Computed values

| formula | symmetry | case | functional | result |
|---|---|---|---|---|
| HfCs2Te3O12 | R-3m, rhombohedral | - | r2SCAN | electron mass (in the ab plane) 0.45 m_e; electron mass (along c) 0.39 m_e |
| V9O17 | P-1 | - | HSE06 | electronic permittivity 7.82; refractive index 2.80; birefringence 0.408; reflectance below the gap 0.224; electronic polarisability 43.2 Å³ per formula unit |
| two-layer TiNbS4 | - | - | r2SCAN+rVV10 | normal stiffness 75.4 GPa/nm; shear stiffness 24.6 GPa/nm; gap between the layers' outermost nuclei 2.88 Å |
| SbCr2AlO6 | R3, rhombohedral | - | HSEsol | bulk modulus 213 GPa |
| HfFe6Al6 | Immm | - | r2SCAN | states at Fermi level with spin-orbit coupling 0.42 per eV per atom; cohesive energy with spin-orbit coupling 4.58 eV/atom |
| MgAl2TiN4 | Pc | - | r2SCAN | net moment 0.0 μB/atom |
| Zn5Ir2Ni | I4/mmm, tetragonal | - | r2SCAN | unscreened plasma energy of free electrons 4.42 eV; least unscreened plasma energy over polarisations 3.72 eV; lowest plasmon 14.85 eV; plasmonic quality −ε1/ε2 at 633 nm 0.45; sunlight absorbed by an opaque piece 36 %; daylight through a 10 nm film 29 % |
| La3CSe2 | Fddd, orthorhombic | - | r2SCAN+rVV10 | resistivity times mean free path along worst axis 41.7 ×10⁻¹⁶ Ω m² |
| rhombohedral CrBr3 (0001) on cubic Si (110) | - | - | r2SCAN+rVV10 | work of separation 0.215 J/m²; shortest distance across 3.31 Å; interface dipole 0.109 eV |
| V4Bi3YO16 | C222, orthorhombic | mobile electrons | r2SCAN + SOC | Seebeck coefficient at 600 K (doping 1e+18 per cm³) -737 μV/K; Seebeck coefficient at 600 K (doping 1e+19 per cm³) -538 μV/K; Seebeck coefficient at 600 K (doping 1e+20 per cm³) -340 μV/K; Seebeck coefficient at 600 K (doping 1e+21 per cm³) -140 μV/K |
| Zn8Ru3La3 | Immm, orthorhombic | - | r2SCAN | plasma frequency 3.24 eV; rms Fermi velocity 3.93 ×10⁵ m/s; resistivity times mean free path 19.7 ×10⁻¹⁶ Ω m²; lowest plasma frequency 2.49 eV; highest plasma frequency 4.16 eV; resistivity times mean free path along best axis 12.8 ×10⁻¹⁶ Ω m² |
| BaTlTeBr | R-3m, rhombohedral | - | r2SCAN+rVV10 | electron mass (in the ab plane) 0.73 m_e; electron mass (along c) 6.4 m_e |
| HgTeSe2 | P21/c, monoclinic | - | r2SCAN+rVV10 | bulk modulus 20 GPa |
| AlCo2Dy6 | Immm, orthorhombic | - | r2SCAN | shear modulus 30.0 GPa; Young's modulus 76.2 GPa; Poisson ratio 0.27; density 8.55 g/cm³; hydrostatic bulk modulus 54.6 GPa; universal anisotropy index 0.05 |
| NbAgK2S4 | Fddd, orthorhombic | - | r2SCAN+rVV10 shifted to the HSE06 gap | computed onset above band gap 0.18 eV; onset of direct absorption at 10 per μm 3.27 eV; direct absorption at 589 nm 0.00 per μm; efficiency of an ideal solar cell 0.5 μm thick by direct absorption 8.2 % |
| AlCsS3 | Cc, monoclinic | - | r2SCAN+rVV10 | electrons per atom (filled shells, Cs 5p) 6.0; band centre from the valence band top (filled shells, Cs 5p) -7.81 eV; electrons per atom (filled shells, Al 3p) 1.6; electrons per atom (filled shells, S 3p) 4.7; band centre from the valence band top (filled shells, S 3p) -2.50 eV |